Computed values

At the HSE06+SOC level, holes in orthorhombic InOBr (Pmmn) shows a thermoelectric power at 300 K and a carrier density of 1e+18 cm⁻³ of 578 uV/K, a thermoelectric power at 300 K and a carrier density of 1e+19 cm⁻³ of 382 uV/K, a thermoelectric power at 300 K and a carrier density of 1e+20 cm⁻³ of 201 uV/K and a thermoelectric power at 300 K and a carrier density of 1e+21 cm⁻³ of 85 uV/K.